Simulation summary

Crystal	Space group	System	Theory	Remark	Result	experiment
Na2In2(HPO4)4·H2O	P-1	-	r2SCAN shifted to the HSE06 gap	-	direct absorption edge (α = 1 μm⁻¹) 6.80 eV; calculated blueshift of the absorption onset from the bandgap 0.81 eV; direct absorption edge (α = 10 μm⁻¹) 7.59 eV; direct optical absorption coefficient α at λ = 589 nm 0.00 per μm; ideal solar cell efficiency for a 0.5 μm thick absorber with direct absorption only 0.0 %	-
RhPt3Sn2	Pmc21	-	r2SCAN	-	occupation n_5p per Sn atom 2.6; DOS-weighted average of E − EF over occupied Sn 5p states -4.67 eV	-
Heusler LiAg2Sn	Fm-3m	-	r2SCAN	-	N(EF) 0.23 per eV per atom	-
Pd1 Pt1 Zr2	Pmn2_1	-	r2SCAN	-	reflectance trough wavelength 410 nm; reflectivity at the bottom of the spectral dip 38 %	-
Cu1 Ga15 S16	P3m1	-	HSE06+D3	-	ΔHf -0.7 eV atom⁻¹	-
Ce1 Mg2 Si2	P4/mmm	-	r2SCAN	-	net magnetization 0.0 μB per atom	-
B2 W0.5Mo0.5	Pm-3m	under biaxial strain of -1% in the (001) plane	PBEsol	-	volume per atom 15 Å³/atom	-
CaSnS2F	P4/nmm	-	r2SCAN + spin-orbit coupling	The undoped crystal's own electrons and holes change the coefficient by 10 μV/K or more up to 10²¹ per cm³ at 300 K, up to 10²¹ at 600 K and up to 10²¹ at 900 K, and the second set's often at heavier doping and lower temperature too. Those values, of which some even have their sign reversed, hang on the overlap, and on giving electrons and holes the same relaxation time. r2SCAN can close a real gap	σ/τ (undoped, 300 K) 360 ×10¹⁸ per Ω m s; σ/τ (undoped, 600 K) 360 ×10¹⁸ per Ω m s; σ/τ (undoped, 900 K) 350 ×10¹⁸ per Ω m s	-
ScAu2Ga	Fm-3m	-	PET-OMAD-S (machine-learned potential)	-	bulk elastic modulus 114 GPa	-
Cs4MgAs2	R-3m	-	r2SCAN	-	calculated direct gap Eg,dir 1.000 eV	-
Al1 Sc1 Zn4	C2/m	-	r2SCAN	-	bulk elastic modulus 89 GPa	-
Al1 Li1 N8 Si3 W2	P2_1/m	-	r2SCAN	-	net magnetization 0.0 μB per atom	-
Al1 Ir1 Mg1 Zr1	F-43m	-	r2SCAN	-	convex hull distance ΔE_hull 53 meV per atom; energy of cohesion 5.26 eV atom⁻¹; crystallographic density Dx 8.39 g cm⁻³; formation energy with SOC -0.724 eV atom⁻¹	-
W(110) on top of SnO2(100)	-	-	r2SCAN+rVV10 with HSE06 band edges	the interface didn't stay intact	electron barrier height -0.73 eV	-
Ga1 Ge1 Sb1	P-3m1	-	r2SCAN+rVV10	-	quadrupole asymmetry parameter for antimony 0.00; magnitude of e²qQ/h at the Sb site 247 MHz; Sb NQR frequency ν_NQR (highest line) 74.1 MHz	-
Ag3 F7 Mg2	I4/mmm	-	r2SCAN	-	Frohlich constant for electrons 4.47; conduction-band polaron binding energy 161 meV; electron polaron effective mass 1.5 m0; effective longitudinal optical phonon frequency 34 meV	-
Cu1 Sc1 Se3 Sr1	P2_1/m	lithium substitutional on strontium	HSE06	-	(0/1−) thermodynamic transition level above the valence band edge 0.04 eV; (0/1−) thermodynamic transition level below the conduction band edge 1.26 eV	-
Al1 Fe1 Ru1 Ti1	I-4m2	-	PBEsol	-	a-axis length 4.179 angstrom; unit-cell parameter c 5.912 angstrom; crystallographic density Dx 7.454 g cm⁻³; average nearest-neighbor distance 2.559 angstrom; Ru–neighbour distance averaged over the 8 closest atoms 2.560 angstrom	-
Ba2 S2 Se2 Zr1	I4/mmm	-	HSE06	-	calculated Eg (direct) 1.09 eV; bandgap calculated with spin–orbit coupling (SOC) 0.98 eV	-
Ge1 Mg1 Na2 O4	Pc	mobile electrons	HSE06 + spin-orbit coupling	-	thermopower at 300 K for a doping level of 1e+18 cm⁻³ -380 uV/K; thermopower at 300 K for a doping level of 1e+19 cm⁻³ -192 uV/K; thermopower at 300 K for a doping level of 1e+20 cm⁻³ -58 uV/K	-
As2 Au3 Cs3	R-3m	-	r2SCAN+rVV10	-	mean net atomic charge of Cs from Bader analysis 0.75 e; mean net atomic charge of Au from Bader analysis -0.41 e; mean net atomic charge of As from Bader analysis -0.51 e	-
F6 Sn1 Zr1	Cmme	-	r2SCAN and r2SCAN+rVV10	has imaginary modes	ε_inf 3.04; refractive index n 1.74; optical birefringence 0.067; reflectance R (hν < Eg) 0.074; αel 10.7 Å³ per formula unit; highest polar longitudinal optical phonon frequency 600 cm⁻¹	-
zirconium digermanide	Cmcm	(021) slab	r2SCAN	-	γ_surf 1.1 J m⁻²	-
ordered W0.5Mo0.5C	Amm2	-	AM05	-	calculated energy gap 0.0 eV	W0.5Mo0.5C (hexagonal, P-6m2): band gap 0 eV (a metal, no gap)
As2 Hg1 K2 Na2	R-3m	-	r2SCAN+rVV10	-	avg. Bader vol. (K) 24.5 Å3; avg. Bader vol. (Na) 12.8 Å3; avg. Bader vol. (Hg) 48.0 Å3; avg. Bader vol. (As) 52.4 Å3	-
Ca4PtZn3	Pmm2	-	r2SCAN	-	ΔHf -0.5 eV atom⁻¹	-
F6 Fr2 Pd1 Tl1	Fm-3m	-	r2SCAN	-	Pd-projected spin moment magnitude from a calculation with spin-orbit coupling 0.61 μB	-
Au3 Pr3 Sb4	I-43d	evaluated at temperature T = 600 K	r2SCAN+rVV10	-	percentage ratio of third-order to harmonic forces under classical thermal sampling 27; percentage of the inverse lifetime of heat-carrying phonons due to four-phonon collisions 8; tunnelling contribution as a percentage of thermal conductivity 17	-
C1 Mn2	Pnnm	parallel magnetic moments	r2SCAN	doubtful	volume per atom 11 Å³/atom	-
Cr1 Ga2 O8 Te1	Cmmm	under biaxial strain of -1.2% in the (001) plane	r2SCAN	-	net magnetization 0.2 μB per atom	-
Pm2 Pr1 Te6 Tl3	C2/m	-	r2SCAN+rVV10	-	ΔHf -1.3 eV atom⁻¹	-
NaCl-type dysprosium phosphide	-	mobile electrons	r2SCAN + spin-orbit coupling	The undoped crystal's own electrons and holes change the coefficient by 10 μV/K or more up to 10²⁰ per cm³ at 300 K, up to 10²⁰ at 600 K and up to 10²¹ at 900 K, and the second set's often at heavier doping and lower temperature too. Those values hang on the overlap, and on giving electrons and holes the same relaxation time. r2SCAN can close a real gap. In the DFT code and without spin-orbit coupling, HSE06 gives these bands no gap	thermopower at 600 K for a doping level of 1e+18 cm⁻³ -9 uV/K; thermopower at 600 K for a doping level of 1e+19 cm⁻³ -9 uV/K; thermopower at 600 K for a doping level of 1e+20 cm⁻³ -11 uV/K; thermopower at 600 K for a doping level of 1e+21 cm⁻³ -27 uV/K	-